Calculated properties

Q: What does r²SCAN+rVV10 give for P4/nmm LaOCl(001) on P63/mmc Ti(10-10) (remark: an idealized interface; this method failed its lab check)?
A: The clamped-ion inverse interface capacitance is -3.3 m²/F and the clamped-ion EOT penalty is -1.1 angstrom.